First-principles data

r2SCAN+rVV10 gives Ba3HfBi5 [P63/mcm] a total magnetic moment of 0.00 μB/formula unit. r2SCAN+rVV10 predicts that Mo16O87SeV16 [R3m] has a net magnetic moment of 0.00 μB/formula unit. r2SCAN+rVV10 gives DyS3Sc [R32] (remark: 4f moments left out) a net magnetic moment per f.u. of 0.00 Bohr magnetons. r2SCAN+rVV10 predicts that Al5CuSe8 [F-43m] has a net magnetic moment per f.u. of 0.00 Bohr magnetons. SCAN gives hafnium germanate [I4_1/a] a total spin moment of 0.00 μB per formula unit. r2SCAN+rVV10 gives C16Cl6PdRb4 [Cm] a magnetic moment per formula unit of 0.00 μB. GGA-PBEsol gives Fe2MnPt3 [P4/mmm] (remark: another spin order may be lower) a magnetic moment per formula unit of 11.09 μB. GGA-PBEsol gives Co2Ni3PtSc6 [I4mm] (remark: another spin order may be lower) a net moment of 0.63 μB/formula unit. r2SCAN+rVV10 gives CrO2Rb [R-3m] a magnetic moment of 0.00 μB/formula unit. GGA-PBEsol gives AgCa2FeO6 [R-3] (remark: another spin order may be lower) a net magnetic moment per f.u. of 3.25 Bohr magnetons. r2SCAN+rVV10 gives Rb3MgH5 [I4/mcm] a magnetic moment per formula unit of 0.00 μB. r2SCAN+rVV10 predicts that ClGaS4Zn3 [I-4] has a total magnetic moment of 0.00 μB per formula unit. r²SCAN gives O4PuRb2 [I4/mmm] a net magnetic moment of 0.00 μB per formula unit. r²SCAN gives BeGeSi2As2 [Cmc21] a total magnetic moment of 0.00 μB/formula unit. r²SCAN predicts that A15 SbTa3 has a M_tot of 0.00 μB per formula unit. r²SCAN predicts that FeHf9W4 [P6_3/mmc] (remark: the magnetic order is undecided) has a magnetic moment of 0.00 μB per formula unit. GGA-PBE predicts that AuK2 [Fm-3m] has a magnetic moment of 0.52 μB/formula unit. GGA-PBE gives FeNi [C2/m] a total magnetic moment per formula unit of 3.25 μB. SOGGA gives CoPd2 [I4/mmm] a magnetic moment of 2.68 μB/formula unit. GGA-PBE predicts that B7Ir6Nb7 [P-6] has a total magnetic moment of 0.00 μB per formula unit. r²SCAN gives Li4P4O8N4H4·4H2O [P-1] a total magnetic moment per formula unit of 0.00 μB. r2SCAN+rVV10 predicts that OSnTi3 [Pm-3m] has a magnetic moment of 3.22 μB per formula unit. GGA-PBEsol gives Co3NiAl3 [R3m] (remark: another spin order may be lower) a magnetic moment of 2.66 μB per formula unit. HSE06 gives CoFe4Zr5 [P4/mmm] (remark: other calculations of this phase find no net moment) a magnetic moment per formula unit of 6.59 μB. r²SCAN predicts that rubidium tetrathiotungstate [Pnma] has a net moment per formula unit of 0.00 μB. r²SCAN predicts that Bi2TcO5 [C2/c] has a total spin moment of 0.00 μB/formula unit. r²SCAN gives Cd2CuGaSe4 [Pmn2_1] a magnetic moment per formula unit of 0.00 μB. r²SCAN predicts that Mg2O8OsPu [Cmmm] has a total magnetic moment of 0.00 μB/formula unit. AM05 predicts that half-Heusler titanium cobalt antimonide has a total spin moment per formula unit of 0.00 μB. r²SCAN gives L11 CuNi (remark: the magnetic order is undecided) a total magnetic moment of 0.00 μB per formula unit. r2SCAN+rVV10 gives LiBiTe2 [R-3m] a net magnetic moment of 0.00 μB/formula unit. GGA-PBE gives GaLiPt2 [Fm-3m] a magnetic moment per formula unit of 0.00 μB.